Calculated properties

1. LiPdCrO4 in P2/m: r²SCAN+U net moment per formula unit 0.00 μB
2. ScTiN2 in P4/nmm: r²SCAN+rVV10 net magnetic moment 0.00 μB/formula unit
3. MgBe4CdAs4 in R-3m: HSE06 total magnetic moment 0.00 μB/formula unit
4. Cu3Cr4Ti2Se12 in C2/c: r2SCAN net magnetic moment per formula unit 11.48 μB
5. weberite-type Ho3TaO7: HSE06 (remark: 4f moments left out) net moment 0.00 μB/formula unit
6. AcAlO3 in Pm-3m: r2SCAN net magnetic moment 0.00 μB per formula unit
7. BaCr2RuO6 in Pnma: r²SCAN+U (remark: the magnetic order is undecided) magnetic moment 0.00 μB per formula unit
8. PO2 in R3m: r²SCAN+rVV10 magnetic moment 0.00 μB per formula unit
9. Cs2RuBr5Cl in I4mm: r2SCAN (remark: other calculations of this phase find no net moment) magnetic moment 2.00 μB/formula unit
10. SrAlPbH in P3m1: r2SCAN total spin moment 0.00 μB/formula unit
11. NiBeZn2S4 in I-42m: PBEsol (remark: another spin order may be lower) magnetic moment 1.93 μB/formula unit
12. KGe2N3 in Cmc21: r²SCAN+rVV10 magnetic moment per formula unit 0.00 μB